DFT results

a-Si0.79Al0.21O1.111N0.523 was studied in r2SCAN+rVV10 (remark: a learned potential made the glass), where its vibrational entropy at 300 K equals 1.49 k_B per atom and its zero-point energy equals 104 meV atom⁻¹.
Within DFT (r2SCAN), MgZn3S4 (space group Pm) is found to have a vibrational entropy at 50 K of 21.6 J/(mol K), a vibrational entropy at 100 K of 69.6 J/(mol K), a vibrational entropy at 200 K of 160.0 J/(mol K), a vibrational entropy at 298 K of 227.2 J/(mol K), a vibrational entropy at 600 K of 358.4 J/(mol K) and a vibrational entropy at 1000 K of 458.4 J/(mol K).
La2Co (space group R-3m) was studied in PBEsol+DMFT, where its γ equals 7.848 mJ/(mol K²).
cubic VMnRuRh (space group No. 216) was studied in DFT (r2SCAN), where its hull distance equals 40 meV atom⁻¹, its cohesive energy E_c equals 5.28 eV/atom, its total DOS at the Fermi energy equals 0.25 per eV per atom, its bare linear specific-heat coefficient γ_b equals 2.32 mJ/(mol K²) and its D_calc equals 9.45 g/cm3.
hexagonal V2W (space group No. 194) was studied in PBEsol+DMFT, where its γ equals 4.965 mJ/(mol K²).
cubic Ba2HfIrO6 (space group No. 225) was studied in DFT (r2SCAN), where its hull distance equals 11 meV atom⁻¹, its cohesive energy E_c equals 6.21 eV/atom, its total DOS at the Fermi energy equals 0.36 per eV per atom, its bare linear specific-heat coefficient γ_b equals 8.6 mJ/(mol K²), its D_calc equals 9.00 g/cm3 and its E_form (SOC) equals -2.765 eV/atom.
tetragonal RuCuZn2 (space group No. 131) was studied in PBEsol+DMFT, where its γ equals 8.128 mJ/(mol K²).
Within PBEsol+DMFT, rhombohedral PdCuO2 (space group No. 166) is found to have a γ of 17.496 mJ/(mol K²).
Within DFT (r2SCAN), tetragonal YbHf2H7 (space group No. 107) is found to have a hull distance of 0.0 meV atom⁻¹, a cohesive energy E_c of 3.70 eV/atom, a total DOS at the Fermi energy of 0.07 per eV per atom, a bare linear specific-heat coefficient γ_b of 1.6 mJ/(mol K²), a D_calc of 10.44 g/cm3 and an E_form (SOC) of -0.589 eV/atom.
Within DFT (r2SCAN), orthorhombic Sr4TiRuO8 (space group No. 65) is found to have a vibrational entropy at 50 K of 22 J/(mol K), a vibrational entropy at 100 K of 88 J/(mol K), a vibrational entropy at 200 K of 223 J/(mol K), a vibrational entropy at 298 K of 329 J/(mol K), a vibrational entropy at 600 K of 547 J/(mol K) and a vibrational entropy at 1000 K of 720 J/(mol K).
monoclinic MgSn5 (space group No. 12) was studied in DFT (r2SCAN), where its hull distance equals 218 meV atom⁻¹, its cohesive energy E_c equals 2.85 eV/atom, its total DOS at the Fermi energy equals 0.51 per eV per atom, its bare linear specific-heat coefficient γ_b equals 7.20 mJ/(mol K²), its D_calc equals 6.57 g/cm3 and its E_form (SOC) equals 0.158 eV/atom.
TbRh4B4 (space group P42/nmc) was studied in DFT (r2SCAN), where its hull distance equals 17 meV atom⁻¹, its total DOS at the Fermi energy equals 0.48 per eV per atom, its bare linear specific-heat coefficient γ_b equals 10.17 mJ/(mol K²) and its D_calc equals 9.74 g/cm3.